DFT results

PBEsol on HSE06 bands+SOC run on cristobalite-like germanium diselenide (I-42d, no. 122), electrons as charge carriers finished: a-axis drift mobility (300 K) = 31 cm²/Vs, drift mobility μc along c at T = 300 K = 41 cm²/Vs